Calculated properties

| Crystal | Space group | Theory | Long-wavelength refractive index n∞ averaged over polarisation directions | Birefringence n∥ − n⊥ relative to the optic axis |
|---|---|---|---|---|
| LuSi2NbO8 | I-4m2, no. 119 | PBEsol | 2.132 | 0.084 |